DFT results

C₆H₂₁BN₃P [#9] by r²SCAN+rVV10 -> electron effective mass for density of states calculations 1.1 m0, NC (300 K) 2.7e+19 cm^-3, gap to the next-higher conduction band 0.54 eV, effective mass (holes) 20 m0, mh* (DOS) 16 m0, VB effective density of states at room temperature 1.6e+21 cm^-3
Sr₂Pt₃InAl₄ [#115] by DFT-r2SCAN -> σ_abs/V for a small spherical nanoparticle in water at λ = 400–700 nm 28 μm²/μm³, σ_abs/V for a small spherical nanoparticle in water at λ = 700–1350 nm 5.1 μm²/μm³
ZnFeF5 [P-1] by r²SCAN+U -> magnetic moment 0.0 Bohr magnetons per atom
Nb₆Ru₅Pt [#12] by DFT-r2SCAN -> DOS at the Fermi level 0.72 per eV per atom